Q: What does r²SCAN+rVV10 shifted to the HSE06 gap give for C20H14N4O4 in P-1?
A: The calculated blueshift of the absorption onset from the bandgap is 0.18 eV, the direct absorption onset at α = 10 μm⁻¹ is 2.42 eV, the 589 nm absorption coefficient due to k-conserving transitions is 0.00 per μm and the theoretical maximum power conversion efficiency of a 0.5 μm thick solar cell from direct absorption is 10.3 %.

Q: What does HSE06 give for Sr2MnTaO6 in C2/m?
A: The calculated VBM–CBM gap is 2.58 eV.